DFT results

compound  symmetry  case  functional  near-Fermi-level density of states (DOS, window half-width ≈ 0.2 eV) [states/eV per atom]  average in-plane stress (tensile positive) [GPa]
Ca₂AuCu₄As₃  #115  -1.2% equibiaxial strain in (001)  r²SCAN  0.280  -1.266